With r2SCAN meta-GGA, we obtain for tetragonal CaCo2Si2 (I4/mmm) a cell volume V of 147.8 Å³ and a number of formula units Z of 2.
With r²SCAN+rVV10, we obtain for monoclinic SnBiP (C2/m) a cell volume V of 322.2 Å³ and a number of atoms in the cell of 12.
With GFN1-xTB (tight binding), we obtain for trigonal MoSi3C4 (P3m1) a cell volume V (8 atoms) of 95.91 Å³.
Calculations on cubic BaHg (Pm-3m) with r2SCAN meta-GGA yield a cell volume V of 72.24 Å³ and a number of formula units Z of 1.
Calculations on orthorhombic Y3Zn9Sn2 (Immm) with r2SCAN meta-GGA yield a cell volume V of 530.3 Å³, a number of formula units Z of 2 and a volume per atom of 18.94 Å³.
With HISS, we obtain for monoclinic Li2ZnSnSeTe3 (Cm) a cell volume V (Z = 2) of 464.6 Å³.
Calculations on tetragonal Mg4VO5 (I4/m) with r2SCAN meta-GGA yield a cell volume V (20 atoms) of 189.2 Å³.
Calculations on cubic ZnS (Pa-3) with r2SCAN meta-GGA yield a cell volume V of 290.4 Å³, a number of formula units Z of 8 and a volume per atom of 18.15 Å³.
Calculations on tetragonal Be2PbSnP4 (I-4) with r²SCANh yield a cell volume V (Z = 2) of 324.0 Å³.
With MACE-MPA-0 (machine-learned potential), we obtain for Sr2PdO3 (Immm) a cell volume V of 187.5 Å³, a number of formula units Z of 2 and a volume per atom of 15.63 Å³.
Calculations on monoclinic In3Al3P5Bi (Cm) with HSE06 hybrid DFT yield a cell volume V (24 atoms) of 591.8 Å³.
Calculations on hexagonal W7C3 (P63) with r2SCAN meta-GGA yield a cell volume V (20 atoms) of 256.2 Å³.
With r²SCAN+rVV10, we obtain for SrCoSi (P4/nmm) a cell volume V (6 atoms) of 134.9 Å³ and a volume per atom of 22.49 Å³.
With DFT-LDA, we obtain for monoclinic SbBiN2O (Cc) a cell volume V of 310.8 Å³ and a number of formula units Z of 4.
Calculations on trigonal Ba2PdTiO6 (P3m1) with HSE06 hybrid DFT yield a cell volume V of 148.9 Å³, a number of atoms in the cell of 10 and a volume per atom of 14.89 Å³.
With DFT (PBEsol), we obtain for orthorhombic ZrTi3Fe2As3 (Amm2) a cell volume V (Z = 2) of 261.9 Å³ and a volume per atom of 14.55 Å³.
With r²SCAN+U, we obtain for rhombohedral SrLaMnFeO6 (R3) a cell volume V (hexagonal axes) of 347.7 Å³ and a number of formula units Z of 3.
Calculations on Ta2O5 (P42/mmc) with r2SCAN meta-GGA yield a cell volume V (28 atoms) of 386.1 Å³.
Calculations on tetragonal HgTcF6 (P4/m) with r2SCAN meta-GGA yield a cell volume V of 143.1 Å³, a number of formula units Z of 1 and a volume per atom of 17.89 Å³.
Calculations on tetragonal Si5Ge2C (P-42m) with DFT (PBEsol) yield a cell volume V (8 atoms) of 141.3 Å³.
With MACE-MPA-0 (machine-learned potential), we obtain for Cd4S2SeTe (P3m1) a cell volume V of 238.3 Å³, a number of formula units Z of 1 and a volume per atom of 29.78 Å³.
With r²SCAN+rVV10, we obtain for monoclinic LaGeSe3 (P21/c) a cell volume V of 531.2 Å³, a number of atoms in the cell of 20 and a volume per atom of 26.56 Å³.
Calculations on Sc2Co3Au4 (Fmmm) with MACE-MPA-0 (machine-learned potential) yield a cell volume V (36 atoms) of 577.6 Å³.
With DFT (PBEsol), we obtain for hexagonal Ti4GaGe (P-6m2) a cell volume V of 92.22 Å³ and a number of formula units Z of 1.